Computed values

## Cu2ZnSnSe3S (space group Cm), electrons
HSE06+SOC results
Seebeck coefficient at 600 K and a carrier concentration of 1e+18 cm⁻³: -316 μV/K
Seebeck coefficient at 600 K and a carrier concentration of 1e+19 cm⁻³: -148 μV/K
Seebeck coefficient at 600 K and a carrier concentration of 1e+20 cm⁻³: -89 μV/K

## RbAgB2Br8 (space group R-3)
r2SCAN+rVV10 results
occupied Br 4p band center relative to the valence band maximum: -2.14 eV

## In3CrO6 (indium chromium oxide) (space group Ia-3)
r2SCAN+U+rVV10 results
largest local moment: 2.50 μB
magnetisation μ_0M: 0.00 T
energy advantage of parallel spin alignment over the best alternative arrangement: -3 meV per magnetic atom

## CaTi2O4 (calcium titanium oxide) (space group Cmcm), at T = 300 K
r2SCAN+U results
cubic-to-harmonic force ratio in percent at classical thermal displacements: 15
percentage share of four-phonon interactions in the scattering of heat-conducting phonons: 8
percentage of κ_lat carried by phonon coherences: 4

## CeTiO3Br (space group C2/m)
r2SCAN+U results
magnetisation μ_0M: 0.11 T

## DyFe6GaGe5 (dysprosium iron gallium germanide) (space group P-6m2)
r2SCAN+DMFT at 600 K with a fixed double counting results
remark: 4f levels left out
relative DMFT spectral weight of the magnetic ions at the poorer gap edge (taken as 0 for no gap or a gap set by a wide band): 0.00 %

## cesium nonachlorodibismuthate (space group P-3m1)
r2SCAN+rVV10 results
NLO coefficient d_powder: 0.00 pm/V
largest second-harmonic generation d coefficient for all-parallel polarisations: 0.00 pm/V

## alpha-quartz-type boron orthophosphate
DFT-r2SCAN results
remark: without LO-TO splitting
highest phonon wavenumber at q = 0 (without LO–TO splitting): 1291 cm⁻¹

## Ta3Ge2 (space group P4/mbm)
DFT-r2SCAN results
ε_2 at 3 eV excluding the intraband (Drude) term: 13
ε_2 at 5 eV excluding the intraband (Drude) term: 12

## La4As2O3S6 (space group Iba2)
DFT-r2SCAN results
elastic constant C11: 77.1 GPa
elastic constant C12: 42.5 GPa
elastic constant C13: 27.2 GPa
elastic constant C22: 59.2 GPa
elastic constant C23: 22.5 GPa
elastic constant C33: 104 GPa

## AgMg2(PO4)2 (space group I4cm)
DFT-HSE06 results
volume: 15 Å³/atom

## Ca(111) on C(001) (diamond structure)
r2SCAN+rVV10 results
interfacial distance: 1.63 Å

## Ga4GeSb2Se (space group I-42m)
r2SCAN+rVV10 results
occupied Ge 4p band center relative to the valence band maximum: -2.77 eV
electron occupation of the 5s subshell per antimony atom: 1.4
occupied Sb 5s band center relative to the valence band maximum: -9.54 eV
electron occupation of the 5p subshell per antimony atom: 3.4
occupied Sb 5p band center relative to the valence band maximum: -2.85 eV
electron occupation of the 4p subshell per selenium atom: 4.3

## Rh6Sn5B2 (rhodium tin boride) (space group P-62m)
DFT-r2SCAN results
density ρ: 9.69 g/cc
decomposition energy ΔE_d (compound minus competing phases): -13 meV/atom
cohesive energy per atom: 5.15 eV/atom
electronic density of states at the Fermi level N(E_F): 0.25 per eV per atom

## K6Co2O7 (potassium cobalt oxide) (space group P21/c)
r2SCAN+U results
electron effective mass in a direction tilted 5 degrees from the a axis: 18 m_0

## TlBi5B10O24 (space group Pc)
HSE06+D3 results
calculated VBM–CBM gap: 3.5 eV